| Crystal | Space group | Case | Theory | Remark | Result |
|---|---|---|---|---|---|
| BaCaCl2SiSr | Imm2 | - | hybrid DFT (HSE06) | - | volume 33 Å³ per atom |
| GdI6K2Tl | C2 | - | r²SCAN+rVV10 | - | elastic constant (C46) -0.3 GPa |
| AgPd2Sb | Fm-3m | (110) surface, 6.8 Å thick film | r²SCAN+SOC | - | work function 4.7 eV |
| melt-quenched amorphous iron-tungsten-boron-phosphorus (72 at.% Fe, 5 at.% W, 11 at.% B and 12 at.% P) | - | - | DFT (r2SCAN) | a learned potential made the glass | density 7.937 g/cm³; mean coordination 12.065; mean bond length 2.524 Å; formation energy -0.030 eV/atom |
| Ca2Ga3 | Fdd2 | (120) surface | DFT (r2SCAN) | - | work function 3.6 eV |
| C10H16N6O4S | P-1 | - | r²SCAN+rVV10 | - | electron mass (at 16° from [1−10]) 8.6 m_e; electron mass (at 14° from [110]) 16 m_e; electron mass (at 4° from c) 44 m_e |
| Hf2Se6Ti | R-3 | - | HSE06+D3(BJ) | - | volume 22 Å³ per atom |
| As2Ba2CoO8 | P-1 | - | hybrid DFT (HSE06) | - | sizes of the largest moments within atomic spheres (Co) 2.61 μB |
| Cr2O4Si | Fddd | - | the RPA on the spins' coupling (on r²SCAN+U's orbitals) | - | lead of parallel spins by the RPA -176 meV per magnetic atom |
| MnPSe3 | R-3 | - | HSEsol | - | volume 24 Å³ per atom |
| Cl3FK2Mg | Immm | - | DFT (r2SCAN) | - | nearest neighbours (Mg–F) 1.97 Å; nearest neighbours (Mg–Cl) 2.51 Å; nearest neighbours (K–Cl) 3.12 Å |
| AgAsK2 | Cmcm | p-type transport | HSE06 + SOC | - | highest power factor over relaxation time (300 K) 12 ×10¹⁰ W/(m K² s); highest power factor over relaxation time (600 K) 23 ×10¹⁰ W/(m K² s); highest power factor over relaxation time (900 K) 31 ×10¹⁰ W/(m K² s) |
| Mn2Si2Tb | I4/mmm | - | DFT (r2SCAN) | - | net moment without 4f moments 0.00 μB per formula unit |
| Ga2S2Se | Cc | for T = 300 K | DFT (r2SCAN) | - | cubic forces at classical thermal displacements percent of harmonic 18; four phonon percent of heat carrying phonons scattering 12; tunnelling percent of conductivity 1 |
| B7Se3 | C2/m | - | r²SCAN+rVV10 | - | magnetic moment 0.0 μB per atom |
| Ca4N4Si | P2_1/c | C at the N position, on the 4e position, fractional coordinates 0.4, 0.53, 0.6 | r²SCAN with HSE06 band edges | further charges may be stable | emission width at 300 K (hole capture at charge -1) 0.47 eV |